First-principles data

At the PBEsol, harmonic level, La4O in Pm-3m shows a lowest optical phonon at Γ (negative if imaginary) by PBEsol of 78 cm⁻¹, a highest phonon at Γ without the LO shift by PBEsol of 287 cm⁻¹, a lowest phonon among the waves that double the cell (negative if imaginary) by PBEsol of 24 cm⁻¹, a most imaginary phonon (negative, or 0 if there is none) by PBEsol of 0 cm⁻¹, a top of the phonon spectrum by PBEsol of 331 cm⁻¹ and a mean phonon frequency by PBEsol of 123 cm⁻¹.